At the DFT-PBEsol level, AlB$_{2}$N$_{3}$ [I-4m2] shows a volume of the unit cell (12 atoms) of 87.35 Å³ and a volume per atom of 7.279 Å³.